Calculated properties

monoclinic MoO2 in P21/c by revTPSS → volume of the unit cell 132.4 Å³, number of formula units Z 4, volume per atom 11.03 Å³
A15 AuNb3 by DFT (r2SCAN) → volume of the unit cell (Z = 2) 142.1 Å³
monoclinic CrFeO4F in C2/c by r²SCAN+U → volume of the unit cell (Z = 4) 369.9 Å³
FrRbK2OI2 in I4mm by DFT-PBEsol → volume of the unit cell (14 atoms) 537.2 Å³, volume per atom 38.37 Å³